Q: What does rVV10 give for a neutral Ta vacancy in monoclinic Cr1 S6 Ta2 (space group C2/m) (36-site supercell) (remark: doubtful: the average over energy may be far from the value at the Fermi level itself, and can even change the other way)?
A: The density of electronic states g(E) within roughly 0.4 eV on either side of the Fermi level is 0.223 states/eV per atom and the near-EF spin polarization is 42.20 %.

Task: estimate the r²SCAN+D3(BJ) result for trigonal Hf2 S1 Se7 Ti2 (space group P3m1) (-1% (0001) biaxial strain).
Answer: density of electronic states g(E) within roughly 0.4 eV on either side of the Fermi level 0.193 states/eV per atom, strain-induced change in total energy 2.184 meV atom⁻¹ and mean biaxial stress (tension positive) -1.470 GPa

Task: estimate the DFT-HSE06 result for a neutral Rh vacancy in orthorhombic Ga3 La4 Rh1 (space group Pmm2) (32-site supercell).
Answer: density of electronic states g(E) within roughly 0.4 eV on either side of the Fermi level 0.759 states/eV per atom

Task: estimate the optB86b-vdW result for a Ga atom occupying a Si lattice site in orthorhombic Co1 Fe1 Si1 (space group Pnma) (25% Ga substitution).
Answer: density of electronic states g(E) within roughly 0.4 eV on either side of the Fermi level 1.055 states/eV per atom, near-EF spin polarization -35.06 %, total spin magnetic moment of the cell 9.257 μB and largest single-site spin moment (m_max) 2.147 μB

Task: estimate the N12 result for δ-FeAl₃Si₂ (space group Pbcn).
Answer: density of electronic states g(E) within roughly 0.4 eV on either side of the Fermi level 0.266 states/eV per atom

Q: What does DFT-PBEsol give for tetragonal Ga2 Mg1 Rh4 Zn1 (space group P4/mmm) (67% unlike-species pairs, P4/mmm ordering)?
A: The density of electronic states g(E) within roughly 0.4 eV on either side of the Fermi level is 0.328 states/eV per atom and the energy measured from that of the P4/mmm ordering with an unlike-pair fraction of 100% is 13.03 meV atom⁻¹.

Q: What does DFT-PBEsol give for hexagonal La3 Sb5 Ti1 (space group P6₃/mcm) (-1% strain applied along the [11-20] axis) (remark: doubtful)?
A: The density of electronic states g(E) within roughly 0.4 eV on either side of the Fermi level is 0.452 states/eV per atom and the strain-induced change in total energy is 0.678 meV atom⁻¹.

Task: estimate the DFT-PBEsol result for a Mn atom occupying a Ni lattice site in tetragonal Nb1 Ni2 Zn3 (space group P4/mmm) (1 out of 8).
Answer: density of electronic states g(E) within roughly 0.4 eV on either side of the Fermi level 0.581 states/eV per atom, near-EF spin polarization -9.62 % and largest single-site spin moment (m_max) 3.196 μB

Task: estimate the DFT-PBEsol result for tetragonal Au4 Cu5 (space group I4/mmm).
Answer: density of electronic states g(E) within roughly 0.4 eV on either side of the Fermi level 0.279 states/eV per atom

Q: What does SOGGA11 give for L12 PtNi₃?
A: The density of electronic states g(E) within roughly 0.4 eV on either side of the Fermi level is 1.605 states/eV per atom, the near-EF spin polarization is -45.18 % and the largest single-site spin moment (m_max) is 0.675 μB.

Task: estimate the DFT-r2SCAN result for monoclinic As2 Au1 Ba2 Cu1 (space group C2/m) (shear strain of +0.75% between the [010] and [100] directions).
Answer: density of electronic states g(E) within roughly 0.4 eV on either side of the Fermi level 0.139 states/eV per atom

Task: estimate the WC result for a Si atom occupying an Al lattice site (site 1 of 4) in trigonal Al4 Cu5 Ni1 (space group P3m1) (25% Si substitution).
Answer: density of electronic states g(E) within roughly 0.4 eV on either side of the Fermi level 0.476 states/eV per atom